NbNiGe (Pnma), (100) surface, ending in Nb over Ni
functional: r2SCAN
out-of-plane displacement of outer niobium atoms (positive away from the slab centre): -0.41 Å

orthorhombic In3Se2 (Fdd2), (010) surface plane, outermost layer In, subsurface Se
functional: r²SCAN+rVV10
out-of-plane displacement of outer indium atoms (positive away from the slab centre): -0.99 Å

orthorhombic HIO3 (P2_12_12_1), (100) surface plane, outermost layer O, subsurface H, I and O
functional: r²SCAN+rVV10
out-of-plane displacement of outer oxygen atoms (positive away from the slab centre): 0.10 Å

Cu2FeGeSe4 (I-42m), (001) surface, ending in half a plane of Cu over 2 Se
functional: r2SCAN
out-of-plane displacement of outer copper atoms (positive away from the slab centre): -1.23 Å

monoclinic ZnH2Se2O8 (P2_1/c), (001) surface plane, outermost layer O, subsurface H, O (out of SeO), Se (out of SeO), O and O
functional: r2SCAN
out-of-plane displacement of outer oxygen atoms (positive away from the slab centre): -0.24 Å

tetragonal Co5Ni4 (I4/mmm), (110) surface plane, outermost layer CoNi2, subsurface 3 Co
functional: r2SCAN
out-of-plane displacement of outer cobalt atoms (positive away from the slab centre): -0.02 Å
out-of-plane displacement of outer nickel atoms (positive away from the slab centre): -0.04 Å

alpha-Dy, (10-11) surface plane, outermost layer Dy, subsurface Dy
functional: r2SCAN
out-of-plane displacement of outer dysprosium atoms (positive away from the slab centre): -0.11 Å

monoclinic Fe5Ni7 (C2/m), (312) surface plane, outermost layer Fe5Ni7, subsurface Fe5Ni7
functional: r2SCAN
out-of-plane displacement of outer iron atoms (positive away from the slab centre): 0.05 Å
out-of-plane displacement of outer nickel atoms (positive away from the slab centre): -0.07 Å

rhombohedral Bi3Te4 (R-3m), (10-11) surface plane, outermost layer Bi, subsurface Te, Te, Bi and Te
functional: r²SCAN+rVV10
out-of-plane displacement of outer bismuth atoms (positive away from the slab centre): -0.33 Å

trigonal InMoO4 (P-3m1), (0001) surface plane, outermost layer a half-occupied layer of In, subsurface O
functional: r²SCAN+U
out-of-plane displacement of outer indium atoms (positive away from the slab centre): -0.29 Å

orthorhombic MgZn2S3 (Imm2), (010) surface plane, outermost layer ZnS, subsurface MgS
functional: r2SCAN
out-of-plane displacement of outer zinc atoms (positive away from the slab centre): -0.43 Å
out-of-plane displacement of outer sulfur atoms (positive away from the slab centre): 0.10 Å

MnPt3O6 (Cmmm), (100) surface, ending in half a plane of Pt over 2 O
functional: r2SCAN
out-of-plane displacement of outer platinum atoms (positive away from the slab centre): -0.43 Å

rhombohedral LiScS2 (R-3m), (10-14) surface plane, outermost layer LiScS2, subsurface LiScS2
functional: r2SCAN
out-of-plane displacement of outer sulfur atoms (positive away from the slab centre): 0.05 Å
out-of-plane displacement of outer lithium atoms (positive away from the slab centre): -0.10 Å
out-of-plane displacement of outer scandium atoms (positive away from the slab centre): -0.17 Å

tetragonal ScZrN2 (P4/mmm), (110) surface plane, outermost layer ScZrN2, subsurface ScZrN2
functional: r2SCAN
out-of-plane displacement of outer zirconium atoms (positive away from the slab centre): -0.11 Å
out-of-plane displacement of outer nitrogen atoms (positive away from the slab centre): -0.01 Å
out-of-plane displacement of outer scandium atoms (positive away from the slab centre): -0.08 Å

trigonal BaRu2O6 (P-31m), (0001) surface plane, outermost layer a half-occupied layer of Ba, subsurface 3 O
functional: r2SCAN
out-of-plane displacement of outer barium atoms (positive away from the slab centre): -0.46 Å

orthorhombic Bi3GaS6 (Cmc2_1), (110) surface plane, outermost layer S, subsurface Bi
functional: r²SCAN+rVV10
out-of-plane displacement of outer sulfur atoms (positive away from the slab centre): -0.07 Å